MACE-MPA-0 (machine-learned potential) run on CuGeSb (P213) finished: volume of the conventional unit cell (Z = 4) = 243.4 Å³
r²SCAN run on Ir5NiSi4 (P-3m1) finished: volume of the conventional unit cell = 137.7 Å³, number of formula units Z = 1, volume per atom = 13.77 Å³